HfSb (P213), (110) surface, ending in Sb over HfSb
functional: r²SCAN
specific surface energy: 1.2 J/m²

WNa₄O₅ (P-1), (1-11) surface
functional: r²SCAN
specific surface energy: 0.6 J/m²